{"formula": "Sr2InGa2", "sg": "P4/mbm", "xc": "r²SCAN", "bare plasma frequency ωpl [eV]": 3.90, "√⟨v_F²⟩ [×10⁵ m/s]": 4.66, "electrical resistivity times electron MFP [×10⁻¹⁶ Ω m²]": 17.4, "smallest principal plasma frequency [eV]": 2.08, "ħω_p (max) [eV]": 4.54, "resistivity scaling figure of merit ρλ for the best axis [×10⁻¹⁶ Ω m²]": 13.6}